Ti6Ga2N [P4/mmm] was studied in r2SCAN, where its C11 equals 207 GPa, its C12 equals 122 GPa, its C13 equals 110 GPa, its C33 equals 184 GPa, its C44 equals 87.2 GPa and its C66 equals 66.6 GPa. Nb2V3Mo6 [No. 12] was studied in r2SCAN, where its C44 equals 95.3 GPa, its C55 equals 106 GPa, its C66 equals 90.1 GPa, its C15 equals 23.8 GPa, its C25 equals -28.2 GPa and its C35 equals 5.4 GPa. URhSi [Pnma] was studied in r2SCAN, where its C11 equals 230 GPa, its C12 equals 89.7 GPa, its C13 equals 113 GPa, its C22 equals 184 GPa, its C23 equals 87.7 GPa and its C33 equals 170 GPa. Ta8Rh [No. 139] was studied in r2SCAN, where its C11 equals 319 GPa, its C12 equals 156 GPa, its C13 equals 177 GPa, its C33 equals 282 GPa, its C44 equals 68.4 GPa and its C66 equals 68.6 GPa. AlV3O6 [No. 5] was studied in r2SCAN+U, where its C44 equals 74.0 GPa, its C55 equals 74.7 GPa, its C66 equals 73.5 GPa, its C15 equals -7.9 GPa, its C25 equals 3.2 GPa and its C35 equals 1.2 GPa. Cu(HSeO3)2 [No. 14] was studied in r2SCAN, where its C11 equals 55.3 GPa, its C12 equals 28.6 GPa, its C13 equals 22.5 GPa, its C22 equals 79.9 GPa, its C23 equals 36.5 GPa and its C33 equals 47.2 GPa. Cd(XeF2)(BF4)2 [No. 14] was studied in r2SCAN+rVV10, where its C46 equals -4.3 GPa. Within r2SCAN, Lu2Zr2O7 [No. 12] (remark: elastically unstable) is found to have a C44 of 3.1 GPa, a C55 of 49.6 GPa, a C66 of 43.2 GPa, a C15 of -16.1 GPa, a C25 of 31.5 GPa and a C35 of 3.6 GPa.